Computed values

intermetallic Ti$_{5}$WFe$_{4}$ (#123); r2SCAN; energy above the convex hull: 55 meV per atom; cohesive energy (E$_{coh}$): 5.14 eV atom⁻¹; density of states at the Fermi level: 0.43 per eV per atom; bare linear specific-heat coefficient γ$_{b}$: 10.0 mJ/(mol K²); mass per unit volume: 8.03 g/cm3; heat of formation with spin-orbit effects included: -0.138 eV atom⁻¹
Ba3La3MgTe8 (R-3m); r²SCAN+rVV10; energy above the convex hull: 82 meV per atom; cohesive energy (E$_{coh}$): 4.53 eV atom⁻¹; density of states at the Fermi level: 0.27 per eV per atom; bare linear specific-heat coefficient γ$_{b}$: 9.8 mJ/(mol K²); mass per unit volume: 5.26 g/cm3; heat of formation with spin-orbit effects included: -1.775 eV atom⁻¹
tantalum vanadium oxide TaVO$_{4}$ (#12); r²SCAN+U; Cv (T = 50 K): 12.6 J/(mol K); Cv (T = 100 K): 41.4 J/(mol K); Cv (T = 200 K): 87.0 J/(mol K); Cv (T = 298 K): 111.0 J/(mol K); Cv (T = 600 K): 136.8 J/(mol K); Cv (T = 1000 K): 144.6 J/(mol K)
intermetallic MoPt$_{2}$Zn (#123); r2SCAN; energy above the convex hull: 24 meV per atom; cohesive energy (E$_{coh}$): 5.08 eV atom⁻¹; density of states at the Fermi level: 0.48 per eV per atom; bare linear specific-heat coefficient γ$_{b}$: 4.56 mJ/(mol K²); mass per unit volume: 15.58 g/cm3; heat of formation with spin-orbit effects included: -0.448 eV atom⁻¹
intermetallic ZrCoZn (#189); PBEsol+DMFT; electronic specific heat coefficient: 8.208 mJ/(mol K²)
rhodium platinum antimonide Rh$_{2}$PtSb (#71); r2SCAN; energy above the convex hull: 89 meV per atom; cohesive energy (E$_{coh}$): 4.98 eV atom⁻¹; density of states at the Fermi level: 1.09 per eV per atom; bare linear specific-heat coefficient γ$_{b}$: 10.24 mJ/(mol K²); mass per unit volume: 13.86 g/cm3; heat of formation with spin-orbit effects included: -0.187 eV atom⁻¹
intermetallic Hf$_{2}$CrCo$_{3}$ (#166); r2SCAN; energy above the convex hull: 121 meV per atom; cohesive energy (E$_{coh}$): 5.23 eV atom⁻¹; density of states at the Fermi level: 0.84 per eV per atom; bare linear specific-heat coefficient γ$_{b}$: 11.82 mJ/(mol K²); mass per unit volume: 11.44 g/cm3; heat of formation with spin-orbit effects included: -0.171 eV atom⁻¹
intermetallic ScHfRu$_{2}$ (#225); r2SCAN; energy above the convex hull: 0.0 meV per atom; cohesive energy (E$_{coh}$): 6.51 eV atom⁻¹; density of states at the Fermi level: 0.43 per eV per atom; bare linear specific-heat coefficient γ$_{b}$: 4.04 mJ/(mol K²); mass per unit volume: 10.71 g/cm3; heat of formation with spin-orbit effects included: -0.766 eV atom⁻¹
cobalt platinum nickel germanide CoPtNi$_{2}$Ge$_{2}$ (#99); PBEsol+DMFT; electronic specific heat coefficient: 14.670 mJ/(mol K²)
yttrium rhodium iridium boride Y$_{2}$RhIr$_{4}$B$_{4}$ (#69); r2SCAN; energy above the convex hull: 20 meV per atom; cohesive energy (E$_{coh}$): 6.90 eV atom⁻¹; density of states at the Fermi level: 0.30 per eV per atom; bare linear specific-heat coefficient γ$_{b}$: 7.8 mJ/(mol K²); mass per unit volume: 12.04 g/cm3; heat of formation with spin-orbit effects included: -0.803 eV atom⁻¹
indium bismuth phosphide In$_{4}$BiP$_{3}$ (#38); r²SCAN+rVV10, harmonic, at constant volume; r²SCAN-calculated harmonic lattice heat capacity C$_{v}$ at 298 K: 185.6 J/(mol K)
Ta6NbRu2 (C2/m); r2SCAN; energy above the convex hull: 43 meV per atom; cohesive energy (E$_{coh}$): 7.66 eV atom⁻¹; density of states at the Fermi level: 0.60 per eV per atom; bare linear specific-heat coefficient γ$_{b}$: 12.69 mJ/(mol K²); mass per unit volume: 15.07 g/cm3; heat of formation with spin-orbit effects included: -0.252 eV atom⁻¹
intermetallic Nb$_{3}$Mo$_{2}$Rh (#65); r2SCAN; energy above the convex hull: 12 meV per atom; cohesive energy (E$_{coh}$): 6.24 eV atom⁻¹; density of states at the Fermi level: 0.54 per eV per atom; bare linear specific-heat coefficient γ$_{b}$: 7.68 mJ/(mol K²); mass per unit volume: 9.66 g/cm3
intermetallic TiTaBi$_{2}$ (#12); PET-MAD, harmonic, at constant volume, on a structure that the potential relaxed and DFT didn't; constant-volume heat capacity C$_{V}$ at 298 K (MLIP, harmonic approximation): 96.8 J/(mol K)
magnesium aluminum chloride MgAl$_{2}$Cl$_{8}$ (#15); r²SCAN+rVV10; Cv (T = 50 K): 82 J/(mol K); Cv (T = 100 K): 153 J/(mol K); Cv (T = 200 K): 218 J/(mol K); Cv (T = 298 K): 243 J/(mol K); Cv (T = 600 K): 265 J/(mol K); Cv (T = 1000 K): 271 J/(mol K)
orthorhombic AlSmO$_{3}$; r2SCAN; vibrational contribution to the entropy at 50 K: 5.0 J/(mol K); vibrational contribution to the entropy at 100 K: 19.0 J/(mol K); vibrational contribution to the entropy at 200 K: 53.0 J/(mol K); vibrational contribution to the entropy at 298 K: 85.0 J/(mol K); vibrational contribution to the entropy at 600 K: 158.0 J/(mol K); vibrational contribution to the entropy at 1000 K: 218.0 J/(mol K)